Simulation summary

Calculations on RbBe2(BO3)F2 (space group R32) with r²SCAN (remark: signs depend on the cell's orientation) yield a second-order NLO tensor element d11 of 0.52 pm/V.